Calculated properties

We ran r2SCAN+U shifted to the HSE06 gap on Rb2CeCoO4 [I-4, No. 82] and found that its E_onset (direct absorption, α = 1/μm) is 2.86 eV, its calculated absorption onset energy minus bandgap is 0.09 eV, its E_onset (direct absorption, α = 10/μm) is 3.06 eV, its direct absorption coefficient at 589 nm is 0.00 per μm and its ideal solar cell efficiency η (thickness L = 0.5 μm, direct absorption) is 6.2 %.
We ran r2SCANh on empressite (AgTe) (based on the r²SCAN-rVV10 crystal structure) and found that its calculated minimum direct band gap is 0.96 eV. As measured, AgTe (Pnma) has a band gap of 0.73 eV (orthorhombic).
We ran r²SCAN on YNi4Cu [P-6m2, No. 187] and found that its Y 4d orbital occupancy per atom is 2.3, its occupied Y 4d band centre relative to E_F is -2.90 eV, its Ni 3d orbital occupancy per atom is 8.9, its occupied Ni 3d band centre relative to E_F is -1.93 eV, its Cu 3d orbital occupancy per atom is 9.7 and its occupied Cu 3d band centre relative to E_F is -3.42 eV.
We ran r²SCAN on CsCaVO4 [P21/m, No. 11] and found that its splitting of the top two valence bands is 0.00 eV.
We ran r2SCAN+rVV10 with HSE06 band edges on KN3(100) deposited on SnS(100) and found that its ΔE_v (film relative to the substrate) is -1.73 eV and its ΔE_c (film relative to the substrate) is 2.56 eV.
We ran r2SCAN shifted to the HSE06 gap on K2Cu2NpS4 [C2/m, No. 12] and found that its calculated absorption onset energy minus bandgap is 0.23 eV, its E_onset (direct absorption, α = 10/μm) is 2.37 eV, its direct absorption coefficient at 589 nm is 4.1 per μm and its ideal solar cell efficiency η (thickness L = 0.5 μm, direct absorption) is 22.1 %.
We ran LDA on Mg2Pd [I4/mcm, No. 140] (remark: doubtful) and found that its DOS near E_F (about ±0.2 eV) is 0.262 states/eV per atom.
We ran r²SCAN on Sr2MgIn4Ga3 [P-4m2] and found that its N(E_F) is 0.23 per eV per atom.